Computed values

Within r2SCAN+U+rVV10 shifted to the HSE06 gap, Rb2MoI2Cl4 (I4/mmm) is found to have a calculated onset above band gap of 1.62 eV, an onset of direct absorption at 10 per μm of 3.05 eV, a direct absorption at 589 nm of 0.24 per μm and an efficiency of an ideal solar cell 0.5 μm thick by direct absorption of 6.9 %.
Within DFT (r2SCAN), tetragonal Pd12PtCu3 (P4/mmm) is found to have a net magnetic moment of 0.2 μB/atom.
monoclinic KAu3Si2 (C2/m) was studied in DFT (r2SCAN), where its nearest neighbours (Au–Si) equals 2.42 Å and its nearest neighbours (K–Au) equals 3.37 Å.
monoclinic Ba2B2O5 (P2_1/c) was studied in DFT (r2SCAN), where its elastic constant (C11) equals 78.5 GPa, its elastic constant (C12) equals 60.7 GPa, its elastic constant (C13) equals 47.2 GPa, its elastic constant (C22) equals 92.3 GPa, its elastic constant (C23) equals 46.5 GPa and its elastic constant (C33) equals 82.0 GPa.
tetragonal PtCrSbO6 (P4_2nm) was studied in r2SCAN+U, where its bulk over shear modulus equals 2.32, its longitudinal sound speed equals 6.85 km/s, its transverse sound speed equals 3.58 km/s, its mean sound speed equals 4.01 km/s, its Debye temperature equals 539 K and its minimum lattice thermal conductivity equals 1.6 W/(m K).
tetragonal CuIn2AsSe2(1 0 0) (I-4m2) (4.2 Å film) was studied in DFT (r2SCAN), where its surface ionization energy equals 4.9 eV.
Within DFT (r2SCAN), monoclinic LaZn9Ga3 (C2/m) is found to have a width of hyperbolic range of 0.00 eV and a mean interband ε2 from 800 to 2500 nm of 66.
Within DFT (r2SCAN), CaNi2In9 (P6/mmm) is found to have a quadrupole coupling size (Ni) of 3.96 MHz and a highest NQR line (Ni) of 1.98 MHz.
monoclinic Ca4InGe4 (C2/c) was studied in DFT (r2SCAN) (remark: metallic, and in good metals electrons carry most of the heat), where its bulk over shear modulus equals 1.36, its longitudinal sound speed equals 4.86 km/s, its transverse sound speed equals 2.96 km/s, its mean sound speed equals 3.27 km/s, its Debye temperature equals 335 K and its minimum lattice thermal conductivity equals 0.71 W/(m K).
Within DFT (r2SCAN), trigonal HfV3C2As2 (P3m1) is found to have an electrons per atom (filled shells, Hf 5d) of 3.1, an electrons per atom (filled shells, V 3d) of 3.9, a band centre from the Fermi level (filled shells, V 3d) of -2.80 eV, an electrons per atom (filled shells, C 2p) of 3.3, a band centre from the Fermi level (filled shells, C 2p) of -4.28 eV and an electrons per atom (filled shells, As 4s) of 1.6.
Within r2SCAN+SOC, tetragonal Ru5Sn7 (I4mm) is found to have a density of states within about 0.4 eV of the Fermi level of 0.666 states/eV per atom.
orthorhombic Y6Pd2Au (Immm) was studied in DFT (r2SCAN), where its absorption of a small sphere in water (400 to 700 nm) equals 24 μm²/μm³ and its absorption of a small sphere in water (700 to 1350 nm) equals 5.1 μm²/μm³.